Simulation summary

Pt3Ni2Au [P4/mmm, tetragonal], at 7.5 GPa by HSE (remark: doubtful) -> volume per atom 14 Å³/atom
ordered BeTe0.75Se0.25 [P-4m2, tetragonal] by r2SCAN shifted to the HSE06 gap -> calculated blueshift of the absorption onset from the bandgap 1.10 eV, optical absorption edge at 10 μm⁻¹ (direct transitions only) 4.63 eV, direct absorption coefficient at 589 nm 0.00 per μm, maximum theoretical PV efficiency for a 0.5-micrometer-thick absorber (direct absorption only) 1.9 %
Ba2CaAl2P4 [C2/m, monoclinic] by HSE -> calculated bandgap energy 1.0 eV
orthorhombic BaZnOS(010) covered by rhombohedral RbHoS2(10-14) by r2SCAN+rVV10 -> work per unit area to separate the interface into two free surfaces 0.54 J/m^2, shortest interfacial contact distance 2.84 Å, interface dipole barrier -0.82 eV
Li2AgNiF6 [P1] by r2SCAN+U -> ΔHf -2.3 eV/atom
K2Be(SO4)2·2H2O [P2_1/c, monoclinic] by r²SCAN -> n-type DOS effective mass 0.56 m_0, CB effective density of states at 300 K 1.1e+19 per cm³, CB1–CB2 separation 0.90 eV, valence-band density-of-states effective mass 32 m_0, effective DOS Nv (T = 300 K) 4.5e+21 per cm³, ΔE(VB1–VB2) 0.00 eV
Na4AgVCl8 [Cmmm, orthorhombic] by r2SCAN+U+rVV10 -> net spin moment 0.0 μ_B/atom
RhSF [P21/c] by r²SCAN -> mean net atomic charge of Rh from Bader analysis 0.86 e, mean net atomic charge of S from Bader analysis -0.16 e, mean net atomic charge of F from Bader analysis -0.70 e
non-crystalline SiN (atomic ratio Si:N = 42.9:57.1), tungsten replacing silicon, mean over sites by HSE (remark: this method missed its lab check in oxides; a learned potential made the glass) -> vertical level position in the gap measured from EV, charge change +2 to +1 1.63 eV, +2 → +1 charge transition level below the conduction band bottom, atoms fixed in the relaxed structure of charge state +2 2.58 eV, vertical level position in the gap measured from EV, charge change +1 to 0 2.90 eV, +1 → 0 charge transition level below the conduction band bottom, atoms fixed in the relaxed structure of charge state +1 1.31 eV, vertical level position in the gap measured from EV, charge change 0 to +1 0.92 eV, 0 → +1 charge transition level below the conduction band bottom, atoms fixed in the relaxed structure of charge state 0 3.31 eV
ordered CsCdAs0.5P0.5 [P4mm, tetragonal] by r2SCAN with spin–orbit coupling -> VB spin splitting 0.00 meV, conduction-band spin splitting 0.00 meV
Cu2CoGeSe4 [Pmn2_1, orthorhombic] by r²SCAN -> 3d-projected electron count per Cu site in the occupied bands 9.7, occupied Cu 3d band centre relative to the VBM -2.03 eV, 3d-projected electron count per Co site in the occupied bands 7.5, occupied Co 3d band centre relative to the VBM -2.82 eV, 4s-projected electron count per Ge site in the occupied bands 1.4, occupied Ge 4s band centre relative to the VBM -10.00 eV
Au2SiS3 [Pnnm] by HSE -> calculated bandgap energy 2.1 eV
MgPdSn [F-43m] by PBEsol with spin–orbit coupling -> highest phonon energy ħω_max 30 meV
Rb2CoCrSe4 [Fddd, orthorhombic] by r2SCAN+rVV10 -> Vzz(Rb) 1.20 ×10²¹ V/m², ηQ(Rb) 0.61, Rb quadrupolar coupling magnitude 3.87 MHz, frequency of the uppermost Rb NQR line 2.05 MHz, Vzz(Co) 6.32 ×10²¹ V/m², ηQ(Co) 0.79
strontium vanadate fluorapatite (Sr5V3O12F), gadolinium replacing strontium, site 6h at 0.01 0.25 0.25 by r2SCAN with HSE06 band edges (remark: further charges may be stable) -> E_ZPL (hole capture, initial charge 0) 4.58 eV, relaxation energy E_rel (hole capture, initial charge 0) 0.57 eV, average phonon energy ⟨ħω⟩ for hole trapping at a defect of charge 0 81 meV, peak emission energy Eem for hole capture at charge 0 (if radiative) 4.00 eV
AgBiMo4O14 [I4, tetragonal] by r2SCAN shifted to the HSE06 gap -> static refractive index n(0) 2.04, high-frequency relative permittivity 4.17, real part of the complex refractive index at 589 nm 2.10, long-wavelength birefringence 0.028, double refraction for 589 nm light 0.029, Abbe coefficient 24